| formula | symmetry | functional | remark | result |
|---|---|---|---|---|
| Y5SnGe2 | I4/mcm | r²SCAN | - | magnetic moment per formula unit 0.85 μB |
| LiSr2Sn3 intermetallic | Pmmn | r2SCAN+rVV10 | - | total spin moment per formula unit 0.00 μB |
| RbReO3 (rubidium rhenium oxide) | Pm-3m | r²SCAN | the magnetic order is undecided | net moment 0.00 μB/formula unit |
| Li2BaCaH6 (lithium barium calcium hydride) | Fm-3m | r²SCAN | - | net magnetic moment 0.00 μB/formula unit |
| Ge4Sb2Sn3Te10Zn11 | I-4m2 | PBEsol | - | magnetic moment 0.00 μB per formula unit |
| LiTa2AsTe2 | P63/mmc | r²SCAN | - | net moment per formula unit 0.00 μB |
| LaNiGa2 intermetallic | Cmcm | r²SCAN | - | magnetic moment 0.00 μB per formula unit |
| Fe2CoPt intermetallic | Pmm2 | PBE | another spin order may be lower | magnetic moment 7.85 μB/formula unit |
| BrClFe | Pmm2 | r2SCAN+rVV10 | - | net magnetic moment 0.00 μB per formula unit |
| La2Al intermetallic | P6_3/mmc | r²SCAN | - | total spin moment 0.00 μB per formula unit |
| VZr2TiN4 (vanadium zirconium titanium nitride) | Cmmm | mTASK | doubtful; another spin order may be lower | net magnetic moment 1.50 μB/formula unit |
| SrPdFeGe2 (strontium palladium iron germanide) | F222 | PBEsol | another spin order may be lower | total spin moment 1.85 μB per formula unit |